Simulation summary

When TlBa2LaCu2O7 (space group Pmm2) is calculated with r2SCAN+U, the unsigned quadrupole coupling constant (QCC) of Cu is 48.0 MHz and the Cu NQR frequency ν_NQR (highest line) is 24.0 MHz.